Calculated properties

When ScInSb2Se2Te4 in Pm is calculated with r2SCAN+D3(BJ), the unit cell volume is 296.6 Å³, the number of atoms in the cell is 10 and the volume per atom is 29.66 Å³.
We ran r2SCAN+U on MnFeO2 in P-4m2 and found that its unit cell volume is 50.44 Å³, its number of atoms in the cell is 4 and its volume per atom is 12.61 Å³.
When MnCoSn2 in Fm-3m is calculated with GGA-PBEsol (remark: not the ground state), the unit cell volume is 251.3 Å³ and the number of formula units Z is 4.
We ran r2SCAN+rVV10 on Ac6AgS5 in P4/mmm and found that its unit cell volume (12 atoms) is 350.5 Å³.
When MgSbTe2Br in C2/m is calculated with HSE06, the unit cell volume (Z = 4) is 648.5 Å³.
We ran N12 on InGa6P3Sb4 in R3m and found that its unit cell volume (hexagonal axes, Z = 3) is 1068 Å³ and its volume per atom is 25.44 Å³.
When Er3Cu4Ge4 in Immm is calculated with r²SCAN, the unit cell volume is 374.4 Å³, the number of formula units Z is 2 and the volume per atom is 17.02 Å³.
We ran GGA-PBEsol on half-Heusler TbNiSb and found that its unit cell volume (Z = 4) is 247.2 Å³.
We ran MACE-MPA-0 (machine-learned potential) on LiNiSi2 in Cmcm (remark: doubtful: it relaxed to a cell whose proportions differ from the given one's by over 8%) and found that its unit cell volume is 233.7 Å³ and its number of formula units Z is 4.
When LiAgB2Se4 in I-4 is calculated with HSE06, the unit cell volume (Z = 2) is 294.2 Å³.
We ran PET-MAD-S 1.6+D3(BJ) (machine-learned potential) on ordered AlP0.25As0.5Sb0.25 in Amm2 and found that its unit cell volume (32 atoms) is 752.1 Å³.
When Tl2WO4 in C2 is calculated with r2SCAN+rVV10, the unit cell volume is 527.8 Å³ and the number of formula units Z is 4.
We ran GGA-PBEsol on monoclinic InGaO3 in C2/m and found that its unit cell volume (Z = 4) is 247.7 Å³.
We ran r²SCAN on NbIr3 in P63/mmc and found that its unit cell volume (Z = 2) is 118.6 Å³ and its volume per atom is 14.82 Å³.
We ran r2SCAN+rVV10 on CsNdHgSe3 in Cmcm and found that its unit cell volume is 771.4 Å³ and its number of atoms in the cell is 24.
When In4Sb3As in P-43m is calculated with PET-MAD-S 1.6 (machine-learned potential), the unit cell volume (8 atoms) is 265.9 Å³.